Calculated properties

At the LDA level, TiV3 (No. 123) (at the lattice parameters of TiNb3) shows an electronic density of states near the Fermi level (within about 0.2 eV) of 2.432 states/eV per atom, a Fermi-surface average of vF of 2.561 10⁵ m/s and a maximum site-projected spin moment of 0.001 μ_B.